DFT results

zinc-blende GaAs (F-43m) by r²SCAN → volume of the unit cell 182.0 Å³, number of formula units Z 4, volume per atom 22.75 Å³
LaPtSi2 (Cmcm) by GGA-PBEsol → volume of the unit cell (Z = 4) 307.2 Å³, volume per atom 19.20 Å³
Zn2HgSeTe2 (Cm) by Stillinger-Weber (force field) → volume of the unit cell (12 atoms) 336.0 Å³, volume per atom 28.00 Å³
Ba2MgZnGe2 (C2/m) by r²SCAN → volume of the unit cell 703.3 Å³, number of atoms in the cell 24